T′-neodymium cuprate [I4/mmm]; r2SCAN meta-GGA; bulk over shear modulus 2.20; longitudinal sound speed 5.78 km/s; transverse sound speed 3.07 km/s; mean sound speed 3.43 km/s; Debye temperature 428 K; minimum lattice thermal conductivity 1.2 W/(m K)
monoclinic NaBaP₃O₆N₃H₃ [C2/m]; r2SCAN meta-GGA; bulk over shear modulus 1.96; longitudinal sound speed 5.08 km/s; transverse sound speed 2.80 km/s; mean sound speed 3.12 km/s; Debye temperature 408 K; minimum lattice thermal conductivity 1.1 W/(m K)
rhombohedral CrSb₃S₈ [R-3m]; r²SCAN+rVV10 (remark: metallic, and in good metals electrons carry most of the heat); bulk over shear modulus 1.55; longitudinal sound speed 4.13 km/s; transverse sound speed 2.43 km/s; mean sound speed 2.69 km/s; Debye temperature 285 K; minimum lattice thermal conductivity 0.63 W/(m K)
ZrTiMnIr [F-43m]; r2SCAN meta-GGA (remark: metallic, and in good metals electrons carry most of the heat); bulk over shear modulus 2.24; longitudinal sound speed 5.58 km/s; transverse sound speed 2.95 km/s; mean sound speed 3.30 km/s; Debye temperature 394 K; minimum lattice thermal conductivity 1.0 W/(m K)
trigonal ordered Mg₀.₅Zn₀.₅O [P3m1]; r2SCAN meta-GGA; bulk over shear modulus 3.35; longitudinal sound speed 6.36 km/s; transverse sound speed 2.94 km/s; mean sound speed 3.31 km/s; Debye temperature 447 K; minimum lattice thermal conductivity 1.4 W/(m K)
tetragonal Sr₂CuAu₄Al₃ [P-4m2]; r2SCAN meta-GGA (remark: metallic, and in good metals electrons carry most of the heat); bulk over shear modulus 4.32; longitudinal sound speed 3.50 km/s; transverse sound speed 1.47 km/s; mean sound speed 1.66 km/s; Debye temperature 180 K; minimum lattice thermal conductivity 0.47 W/(m K)
tetragonal BeZnSi₂As₄ [I-4]; r2SCAN meta-GGA; bulk over shear modulus 1.44; longitudinal sound speed 5.90 km/s; transverse sound speed 3.54 km/s; mean sound speed 3.92 km/s; Debye temperature 429 K; minimum lattice thermal conductivity 0.98 W/(m K)
Tl2CN2 [P-1]; r²SCAN+rVV10; bulk over shear modulus 1.83; longitudinal sound speed 2.15 km/s; transverse sound speed 1.21 km/s; mean sound speed 1.34 km/s; Debye temperature 148 K; minimum lattice thermal conductivity 0.35 W/(m K)
BaV2F6 [P-31m]; r²SCAN+U; bulk over shear modulus 3.84; longitudinal sound speed 4.65 km/s; transverse sound speed 2.04 km/s; mean sound speed 2.31 km/s; Debye temperature 271 K; minimum lattice thermal conductivity 0.76 W/(m K)
orthorhombic CeZn₃ [Pnma]; r2SCAN meta-GGA (remark: metallic, and in good metals electrons carry most of the heat); bulk over shear modulus 2.07; longitudinal sound speed 3.75 km/s; transverse sound speed 2.04 km/s; mean sound speed 2.27 km/s; Debye temperature 252 K; minimum lattice thermal conductivity 0.61 W/(m K)
monoclinic InSbSe [Pm]; r²SCAN+rVV10; bulk over shear modulus 2.00; longitudinal sound speed 2.63 km/s; transverse sound speed 1.44 km/s; mean sound speed 1.61 km/s; Debye temperature 148 K; minimum lattice thermal conductivity 0.30 W/(m K)
rhombohedral MgGa₂Te₄ [R-3m]; r²SCAN+rVV10; bulk over shear modulus 1.79; longitudinal sound speed 3.16 km/s; transverse sound speed 1.79 km/s; mean sound speed 1.99 km/s; Debye temperature 189 K; minimum lattice thermal conductivity 0.38 W/(m K)